DFT results

[r²SCAN] As1 In1 O3 (No. 62): volume of the conventional unit cell = 250.4 Å³, number of atoms in the cell = 20
[PET-OMAD-S (machine-learned potential)] Pb1 S2 Sb1 (No. 194): volume of the conventional unit cell (8 atoms) = 209.7 Å³, volume per atom = 26.21 Å³
[r2SCAN+rVV10] ScBi₃As₄ (scandium bismuth arsenide) (No. 6): volume of the conventional unit cell = 2100 Å³, number of formula units Z = 10, volume per atom = 26.25 Å³
[r2SCAN+D4] Bi2 Sb2 Se3 Si2 (No. 164): volume of the conventional unit cell = 259.6 Å³, number of atoms in the cell = 9
[r2SCAN+rVV10] C₁₈H₁₆FeNO₃Re (No. 2): volume of the conventional unit cell = 801.6 Å³, number of atoms in the cell = 80
[r²SCAN] intermetallic La₂Pd₄InAl (No. 164): volume of the conventional unit cell = 171.7 Å³, number of formula units Z = 1
[SevenNet-0 (machine-learned potential)] B1 Ga4 Sb5 (No. 160): volume of the conventional unit cell (hexagonal axes, 30 atoms) = 815.2 Å³
[GGA-PBEsol] Hf₂Ti₂O (hafnium titanium oxide) (No. 164): volume of the conventional unit cell (Z = 1) = 80.34 Å³
[r²SCAN] Lu₃YO₆ (lutetium yttrium oxide) (No. 206): volume of the conventional unit cell (80 atoms) = 1140 Å³
[r2SCAN+rVV10] Ba3 O1 Si1 (No. 15): volume of the conventional unit cell = 1454 Å³, number of formula units Z = 8, volume per atom = 36.36 Å³
[GGA-PBEsol] epsilon-FeSi-type nickel monosilicide: volume of the conventional unit cell = 89.20 Å³, number of atoms in the cell = 8
[r2SCAN+rVV10] KGeCl3 (P212121): volume of the conventional unit cell = 539.0 Å³, number of atoms in the cell = 20
[r²SCAN] Ge1 O6 Ti2 (No. 136): volume of the conventional unit cell (Z = 2) = 181.0 Å³
[MACE-MPA-0 (machine-learned potential)] Hf2Cr2AlC3 (P63/mmc): volume of the conventional unit cell = 191.2 Å³, number of atoms in the cell = 16
[GGA-PBEsol] Sc3GaAl2N6 (Cm) (remark: doubtful: it relaxed to a cell whose proportions differ from the given one's by over 8%): volume of the conventional unit cell = 298.0 Å³, number of formula units Z = 2
[PET-OMat-S (machine-learned potential)] Ge1 O8 Sn3 (No. 12): volume of the conventional unit cell (24 atoms) = 284.9 Å³, volume per atom = 11.87 Å³